Simulation summary

We ran r2SCAN on orthorhombic AlGa$_5$La$_2$ in Amm2 and found that its real part of the dielectric function at 633 nm is -12 and its imaginary part of the dielectric constant at a wavelength of 633 nm is 29.